Calculated properties

LaZnPt4 in Cmmm by SevenNet-l3i5 (machine-learned potential) → cell volume 225.9 Å³, number of formula units Z 2
Ag2ZnSiS4 in I-4 by PET-OMat-S (machine-learned potential) → cell volume 340.5 Å³, number of atoms in the cell 16, volume per atom 21.28 Å³
PtTe2 in P-3m1 by r2SCAN+D4 → cell volume (3 atoms) 75.45 Å³, volume per atom 25.15 Å³
Sc5RuAg4 in P4/mmm, tetragonal by PET-OMat-S (machine-learned potential) → cell volume (10 atoms) 195.1 Å³
InBN2 in P-4m2, tetragonal by r2SCAN → cell volume (Z = 1) 39.89 Å³, volume per atom 9.972 Å³
CuAu-ordered Ga0.5Al0.5N by PBEsol → cell volume (4 atoms) 43.68 Å³, volume per atom 10.92 Å³
Sc2SiI2 in R-3m, rhombohedral by r2SCAN → cell volume (hexagonal axes, Z = 3) 438.2 Å³, volume per atom 29.21 Å³
Tl3NbSe4 in I-43m, cubic by HSEsol → cell volume (16 atoms) 479.0 Å³